{"compound": "GaAs0.8125P0.1875/Al0.125Ga0.875As on GaAs(001)", "method": "HSE06 with spin–orbit coupling", "conduction band step from GaAs0.8125P0.1875 to Al0.125Ga0.875As [eV]": -0.0371, "valence band step from Al0.125Ga0.875As to GaAs0.8125P0.1875 [eV]": 0.0168, "calculated Eg(GaAs0.8125P0.1875) [eV]": 1.46, "calculated Eg(Al0.125Ga0.875As) [eV]": 1.44}
{"compound": "tetragonal PtCr2WC", "space_group": "P4/mmm", "system": "(001)-plane biaxial strain: -0.5%", "method": "HISS", "calculated Eg [eV]": 0.00}
{"compound": "Hg3Zn4S7", "space_group": "I-4m2", "method": "r²SCANh+SOC", "calculated Eg [eV]": 1.66}
{"compound": "Tl2NiSnO6", "space_group": "C2", "method": "r²SCAN+U", "conduction-band density-of-states effective mass [m₀]": 0.19, "effective DOS Nc (T = 300 K) [per cm³]": 2.1e+18, "splitting between the lowest CB and the next like-spin CB [eV]": 2.28, "hole effective mass mp* [m₀]": 3.3, "hole DOS mass mdh [m₀]": 5.7, "VB effective density of states at 300 K [per cm³]": 3.4e+20}
{"compound": "Ca2CuO3", "space_group": "Immm", "system": "-3% uniaxial strain along [100], other dimensions held", "method": "r2SCAN meta-GGA", "lowest optical-branch frequency at the BZ center (negative for an imaginary mode) [cm^-1]": 164.4}
{"compound": "rhombohedral ordered Rb0.5Na0.5BF4", "space_group": "R-3m", "method": "r²SCAN shifted to the HSE06 gap", "refractive index n (λ → ∞)": 1.36, "ε_inf": 1.84, "real refractive index (589 nm)": 1.36, "Δn (long-wavelength limit)": 0.001, "birefringence Δn at 589 nm": 0.001, "Abbe value": 150}
{"compound": "monoclinic VAlO4", "space_group": "C2/m", "system": "calculated at 600 K", "method": "r2SCAN meta-GGA", "single-grain lattice thermal conductivity κl (a axis, 100 nm grain) [W/(m K)]": 4.8, "b-axis lattice thermal conductivity of a single 100 nm grain [W/(m K)]": 7.4, "c-axis κph within one 100 nm crystallite [W/(m K)]": 3.8}
{"compound": "hexagonal MgCN2", "space_group": "P63/mmc", "method": "PET-OMat-S (machine-learned potential)", "atomic volume [Å³/atom]": 11.2}
{"compound": "trigonal Au6Rb3CsS5", "space_group": "P31m", "method": "r²SCAN+rVV10", "magnitude of CQ(Rb) [MHz]": 7.15, "position of the highest-frequency peak in the rubidium NQR spectrum [MHz]": 3.99}
{"compound": "trigonal Cu2CaS2", "space_group": "P-3m1", "system": "V_{S}, growth conditions most conducive to defect formation", "method": "r²SCAN with HSE06 band edges", "defect formation energy with EF halfway between the VBM and CBM [eV]": 2.84}
{"compound": "SrCoSbO5", "space_group": "C2/c", "method": "r²SCAN+U and HSE06", "frequency of the strongest IR mode [cm^-1]": 627, "absolute infrared intensity of the most intense band [km/mol]": 953, "total infrared absorption intensity [km/mol]": 7006, "largest ωLO among the polar modes [cm^-1]": 819}
{"compound": "amorphous Si64Al36 oxynitride with 27% N", "method": "r2SCAN meta-GGA", "remark": "a learned potential made the glass", "E_form [eV per atom]": -2.400}
{"compound": "BaZn(CO3)2", "space_group": "R-3", "method": "r²SCANh, of the electrons alone, at long wavelengths", "Δn": 0.178, "refractive index": 1.679}
{"compound": "orthorhombic TiZr2", "space_group": "Cmcm", "method": "r2SCAN meta-GGA", "C11 [GPa]": 144, "C12 [GPa]": 64.1, "C13 [GPa]": 83.6, "C22 [GPa]": 166, "C23 [GPa]": 60.0, "C33 [GPa]": 172}
{"compound": "orthorhombic Fe3CaO5", "space_group": "Cmcm", "method": "r²SCAN+U", "conduction-band density-of-states effective mass [m₀]": 18, "effective DOS Nc (T = 300 K) [per cm³]": 1.9e+21, "splitting between the lowest CB and the next like-spin CB [eV]": 0.00, "hole effective mass mp* [m₀]": 10, "hole DOS mass mdh [m₀]": 9.6, "VB effective density of states at 300 K [per cm³]": 7.5e+20}
{"compound": "Pb contact to InAlP2 (110)", "method": "r²SCAN with HSE06 band edges", "remark": "this method failed a lab check: a barrier's change between two contacts on one III–V crystal; this method failed a lab check: a barrier's change between two nitrides or other such compounds on Si or Ge", "φBn [eV]": 1.29, "φBp [eV]": 0.95}
{"compound": "orthorhombic VAl3Fe6Si2", "space_group": "Cmmm", "system": "+1.6% [001] uniaxial strain", "method": "HSE06 hybrid DFT", "remark": "without LO-TO splitting", "highest optical phonon frequency at Γ [cm^-1]": 418}
{"compound": "Mg2GeSiN4", "space_group": "Pmn21", "system": "Sb on Ge's site, in the growth that favours it most", "method": "r²SCAN with HSE06 band edges", "defect formation energy with EF halfway between the VBM and CBM [eV]": 2.13}
{"compound": "hexagonal NiPdP", "space_group": "P-62m", "method": "TPSS", "remark": "doubtful: it includes the strain energy of another functional's geometry", "E_form [eV per atom]": -0.46}
{"compound": "Al3Sc(111) on ScB2(10−11) (aluminium diboride structure)", "method": "r²SCAN+rVV10", "ideal work of separation (W_sep) [J m-2]": 2.44, "adhesion work (no more than twice the surface energy of the metal) [J m-2]": 2.44, "Young contact angle θY [degrees]": 51, "film–substrate separation [angstrom]": 2.04}
{"compound": "trigonal Cu2ScLaSi2", "space_group": "P-3m1", "method": "r2SCAN meta-GGA", "wavelength of the reflectance dip [nm]": 400, "reflectance at the dip [%]": 38}
{"compound": "Sn4GeTe5", "space_group": "I4", "method": "r²SCAN+rVV10", "polar well depth ΔE per atom (upper bound) [meV per atom]": 5.3, "energy of the nonpolar reference structure relative to the polar phase [meV per atom]": 5.3}
{"compound": "triclinic SrAgHF6", "space_group": "P-1", "method": "r²SCAN with spin–orbit coupling", "r2SCAN band gap with spin-orbit coupling [eV]": 2.24}
{"compound": "tetragonal Pt5MgScSi2", "space_group": "P4/mmm", "method": "r2SCAN meta-GGA", "interband contribution to ε2 at 3 eV": 12, "interband contribution to ε2 at 5 eV": 6.8}